Computed values

## Co2TeO6 (space group P42/mnm)
r2SCAN+U results
single-axis rms displacement u_rms (Co, 0 K): 0.031 Å
single-axis rms displacement u_rms (Te, 0 K): 0.026 Å
single-axis rms displacement u_rms (O, 0 K): 0.051 Å

## Cu4Ag (space group Pmmn)
DFT (r2SCAN) results
Cu 3d partial density of states at the Fermi level per eV per Cu atom: 0.094
Ag 4d partial density of states at the Fermi level per eV per Ag atom: 0.040

## Na2CoSe2 (sodium cobalt selenide) (space group Ibam)
DFT (r2SCAN) results
single-axis rms displacement u_rms (Na, 298 K): 0.164 Å
single-axis rms displacement u_rms (Co, 298 K): 0.122 Å
single-axis rms displacement u_rms (Se, 298 K): 0.131 Å

## cassiterite (tin(IV) oxide), nearest-neighbor V(O)–V(Sn) pair
hybrid DFT (HSE06) results
remark: v_O–v_Sn can rearrange into a lower defect
metastable (0/-) defect level above the top of the valence band: 1.46 eV
metastable (0/-) defect level below the bottom of the conduction band: 1.38 eV

## cubic Nb3Al2C(110) on top of zinc-blende BN(110)
r2SCAN+rVV10 results
d_min (film–substrate): 1.88 Å
interface dipole (ID): -0.99 eV

## Mg2BeHgS4 (magnesium beryllium mercury sulfide) (space group R3m)
DFT (r2SCAN) results
formation enthalpy: -1.10 eV atom⁻¹

## Mg-Pt-Sn compound MgPtSn (space group F-43m), V(Pt)^{×} center, cell size N_atoms = 24
DFT-PBEsol results
DOS within ~0.4 eV of EF: 0.432 states/eV per atom

## Ba2VN3 (barium vanadium nitride) (space group Cmce), Ni(V) center, growth conditions giving the lowest defect formation energy
r2SCAN with HSE06 band edges results
E_f(q = 0, EF = E_VBM): 2.16 eV
E_f(q = -1, EF = E_VBM): 4.03 eV
E_f(q = -2, EF = E_VBM): 5.54 eV

## Sc-Ru-Ir compound Sc3RuIr2 (space group P-3m1)
DFT (r2SCAN) results
shortest Sc–Ir distance: 2.75 Å
shortest Sc–Ru distance: 2.75 Å

## PtAlGe (platinum aluminum germanide) (space group F-43m), in the PtAlSn lattice
PBEsol+SOC results
DOS within ~0.2 eV of EF: 0.361 states/eV per atom
average Fermi velocity: 8.117 10⁵ m/s

## CaIrAsO6 (space group P-31c)
DFT (r2SCAN) results
m*_DOS (electrons): 21 m_e
effective density of states in the conduction band at room temperature: 2.4e+21 cm^-3
energy separation to the next conduction band of the same spin: 0.06 eV
mh: 1.4 m_e
m*_DOS,h: 3.4 m_e
hole effective density of states (Nv) at room temperature: 1.6e+20 cm^-3

## AgNi2CoF8 (silver nickel cobalt fluoride) (space group Cmmm)
r2SCAN+U results
silver 4d occupation number per atom: 9.4
band center ε_4d − E_VBM of occupied Ag states: -2.50 eV
nickel 3d occupation number per atom: 8.1
band center ε_3d − E_VBM of occupied Ni states: -2.90 eV
cobalt 3d occupation number per atom: 7.0
band center ε_3d − E_VBM of occupied Co states: -2.77 eV

## C15 HfZn2 (space group Fd-3m)
DFT (r2SCAN) results
volume dependence of the magnetic moment, ∂ln m/∂ln V: 0.42
bulk modulus of elasticity: 122 GPa

## Pd-Cd-Ga compound PdCd2Ga (space group P63/mmc)
DFT (r2SCAN) results
ε2^inter(0.5 eV): 13
ε2^inter(0.75 eV): 6.4
ε2^inter(1 eV): 9.1
ε2^inter(1.25 eV): 22
ε2^inter(1.5 eV): 23
ε2^inter(2 eV): 29

## C8H4MnO4 (space group P2/c)
r2SCAN+rVV10 results
C46: 11.4 GPa

## CaCo2P2 (calcium cobalt phosphide) (space group P-3m1)
DFT (r2SCAN) results
unscreened free-electron (Drude) plasma energy: 4.48 eV
minimum unscreened ħω_p over polarizations: 2.66 eV
lowest bulk plasmon energy: 18.33 eV
−ε1/ε2 at 633 nm: 0.29
solar absorptance at zero transmittance: 46 %
visible light transmission (VLT) through a 10 nm film: 30 %

## Ca2AuP (calcium gold phosphide) (space group P21/m)
DFT (r2SCAN) results
average atomic basin volume of calcium from Bader analysis: 14.0 Å3
average atomic basin volume of gold from Bader analysis: 33.3 Å3
average atomic basin volume of phosphorus from Bader analysis: 33.3 Å3

## CoRh3O8 (cobalt rhodium oxide) (space group R-3m)
v2-sregTM results
computed band gap: 0.00 eV

## SrPaNbO6 (strontium protactinium niobium oxide) (space group P-31c)
DFT (r2SCAN) results
shortest Nb–O distance: 2.00 Å
shortest Pa–O distance: 2.17 Å
shortest Sr–O distance: 2.57 Å

## Cs2Ag2Si3C (space group Pmm2)
DFT (r2SCAN) results
crystallographic density Dx: 2.688 g cm⁻³
average nearest-neighbor distance: 2.454 Å
lattice parameter along the a axis: 6.724 Å
unit-cell parameter b: 8.802 Å
cell parameter along the c axis: 6.030 Å
mean C NN distance: 1.661 Å

## C7H11NO4S (space group P-1)
r2SCAN+rVV10 results
nitrogen 2p occupation number per atom: 4.0
band center ε_2p − E_VBM of occupied N states: -7.09 eV
sulfur 3p occupation number per atom: 1.4
band center ε_3p − E_VBM of occupied S states: -6.30 eV

## TiBiSb (titanium bismuth antimonide) (space group Ima2), 121Sb Mössbauer spectrum
DFT (r2SCAN) results
δ(Sb) relative to InSb: -0.51 mm/s
eQV_zz(Sb): 7.50 mm/s
EFG tensor eigenvalue Vzz for Sb: -17.1 ×10²¹ V/m²
EFG asymmetry (Sb): 0.54

## MgGa2Te4 (space group I-4), electrons
r2SCAN+SOC results
max. power factor/τ (Seebeck magnitude ≥ 100 μV/K, T = 300 K): 6.6 ×10¹⁰ W/(m K² s)
max. power factor/τ (Seebeck magnitude ≥ 100 μV/K, T = 600 K): 31 ×10¹⁰ W/(m K² s)

## Rh8Pd (space group I4/mmm)
DFT (r2SCAN) results
hyperbolic bandwidth: 0.00 eV
average interband ε₂ between 800 and 2500 nm: 76